Q: What does r²SCAN give for Ba6NiMn (P-31c) (remark: not the ground state)?
A: The unit cell volume (16 atoms) is 820.6 Å³.